{"compound": "β-BaB4O7", "method": "DFT-r2SCAN", "isochoric heat capacity (50 K) [J/(mol K)]": 16, "isochoric heat capacity (100 K) [J/(mol K)]": 44, "isochoric heat capacity (200 K) [J/(mol K)]": 106, "isochoric heat capacity (298 K) [J/(mol K)]": 157, "isochoric heat capacity (600 K) [J/(mol K)]": 242, "isochoric heat capacity (1000 K) [J/(mol K)]": 276}
{"compound": "CeCoSiH", "space_group": "P4/nmm, no. 129", "method": "DFT-r2SCAN", "energy above hull [meV/atom]": 0.0, "cohesive energy [eV/atom]": 4.61, "states at Fermi level [per eV per atom]": 0.62, "unenhanced Sommerfeld coefficient [mJ/(mol K²)]": 5.84, "density [g/cm³]": 6.47}